Calculated properties

crystal	space group	case	method	remark	result
MnMoTaTi	P4mm, #99	-	r2SCAN	-	magnitude of the spin contribution to the titanium magnetic moment in the presence of SOC 0.52 μB; magnitude of the spin contribution to the tantalum magnetic moment in the presence of SOC 0.35 μB; magnitude of the spin contribution to the manganese magnetic moment in the presence of SOC 3.09 μB
AlGa5Ti6	C2/m, #12	-	r2SCAN	-	average imaginary part of the interband relative permittivity (800–2500 nm) 21
Hf7PbO15	P21, #4	-	r2SCAN	-	ρ 10.01 g/cm^3; decomposition energy ΔEd (compound minus competing phases) 38 meV/atom; cohesive energy 7.45 eV atom⁻¹
PtFr2H4	I4/mmm, #139	-	r2SCAN+rVV10	-	formation energy relative to the convex hull 6 meV/atom; ρ 6.24 g/cm^3; formation energy with SOC -0.427 eV atom⁻¹
Y2H2SeS3	Pm	-0.75% uniaxial strain along [010]	rVV10	-	strain energy 0.281 meV/atom; uniaxial stress (tension positive) -0.543 GPa
Ge3Se2S	C2/m	-	HSE06 + spin-orbit coupling	-	intrinsic electron or hole concentration at 300 K 5.4e+16 cm⁻³; intrinsic electron or hole concentration at 600 K 1.3e+18 cm⁻³; intrinsic electron or hole concentration at 900 K 5.7e+18 cm⁻³
AlBaSi	P-6m2, #187	-	r2SCAN	-	ε1 at 633 nm 10; ε2 at 633 nm 10
Ga2Rh2Ge	C2/m, #12	-	OFR2	-	N(E) within ~0.4 eV of EF 0.506 states/eV per atom
Cd5ZnSe4Te2	P3m1	-	r2SCAN+rVV10	-	cell volume per atom 29.4 A^3/atom
(001) CuAu2 surface	I4/mmm, #139	5.7 Å film	r2SCAN	-	γ_surf 0.85 J/m^2
Pb2AgCuNi4	P21/m, #11	2 + 2 superlattice	vdW-DF2	doubtful: it includes the strain energy of another functional's geometry	heat of formation 0.35 eV atom⁻¹
Ti5Ta2Co2Zn	P4/mbm	-	r2SCAN	-	ε1 at 633 nm 1.4; ε2 at 633 nm 26
Cd2Th	P6/mmm, #191	-	HSE06	doubtful	N(E) within ~0.2 eV of EF 0.720 states/eV per atom; ⟨vF⟩ 4.925 10⁵ m/s
Ru3P2	P-3m1	-	r2SCAN	-	ε″ (interband, 3 eV) 18; ε″ (interband, 5 eV) 11
Ga2PdHo	Cmcm, #63	-	r2SCAN	-	bare plasma frequency ωpl 4.52 eV; Fermi velocity vF (rms) 6.24 ×10⁵ m/s; ρ0λ product 15.7 ×10⁻¹⁶ Ω m²; lowest free-carrier plasma energy 4.43 eV; ħω_p (max) 4.66 eV; resistivity × MFP along the best axis 13.9 ×10⁻¹⁶ Ω m²
AlSr2SbTe5	Cmc21, #36	-	r2SCAN+rVV10	-	mean phonon frequency ⟨ω⟩ for Sr atoms 93 cm^-1; mean phonon frequency ⟨ω⟩ for Al atoms 272 cm^-1; mean phonon frequency ⟨ω⟩ for Sb atoms 98 cm^-1; mean phonon frequency ⟨ω⟩ for Te atoms 92 cm^-1
BaCoNi3O8	R-3m	on the lattice of CaCoNi3O8	PBEsol	-	average distance from each atom to its closest neighbor 1.885 Å; average nearest-neighbor distance at the 6-coordinate Ba site 2.440 Å
CuBiLi4O6	C2, #5	-	r2SCAN	-	magnitude of the spin contribution to the copper magnetic moment in the presence of SOC 1.00 μB; magnitude of the spin contribution to the oxygen magnetic moment in the presence of SOC 0.15 μB
non-crystalline 56.2Ta2O5–32.8SiO2–10.9TiO2 (mol%)	-	-	r2SCAN+rVV10	a learned potential made the glass; this method failed its lab check; its conductivities tend to be low	AF thermal conductivity at 300 K 0.619 W/(m·K); thermal diffusivity (300 K) 0.305 mm²/s
NiSmAs	P-6m2, #187	-	r2SCAN	-	Sm-5d N(EF) per eV per Sm atom 0.77; Ni-3d N(EF) per eV per Ni atom 0.45; As-4s N(EF) per eV per As atom 0.009; As-4p N(EF) per eV per As atom 0.21
SnLiKS2	C2/m, #12	-	r2SCAN+rVV10	-	hole effective mass mh* at 3° from [100] 2.5 m_e; b-axis hole effective mass 3.6 m_e; hole effective mass at 3 degrees from the direction perpendicular to the ab plane 7.2 m_e
Ir3AgO9	P21/m, #11	-	r2SCAN	-	bare plasma frequency ωpl 1.75 eV; Fermi velocity vF (rms) 1.52 ×10⁵ m/s; ρ0λ product 27.3 ×10⁻¹⁶ Ω m²; lowest free-carrier plasma energy 1.04 eV; ħω_p (max) 2.04 eV; resistivity × MFP along the best axis 20.9 ×10⁻¹⁶ Ω m²
Zn3Ni2Ca2	C2/m, #12	-	r2SCAN	-	shear modulus 32.0 GPa; elastic modulus (E) 82.6 GPa; Poisson ratio 0.29; ρ 5.19 g/cm^3; modulus of hydrostatic compression 63.2 GPa; universal anisotropy 1.0
Ru3V2Si2	R3m, #160	-	r2SCAN	-	reflectance at a wavelength of 450 nm 60 %; reflectance at a wavelength of 550 nm 59 %; reflectance at a wavelength of 633 nm 60 %; reflectance at a wavelength of 650 nm 60 %